monoclinic ordered ScFeSi₀.₇₅Ge₀.₂₅ (Pm, no. 6); r²SCAN; β of the conventional cell: 90.59 °